{"compound": "C9H8BrNS", "space_group": "#2", "method": "HSE06+BSE", "binding energy of the first direct exciton [eV]": 2.167, "energy of the first bright exciton [eV]": 2.294}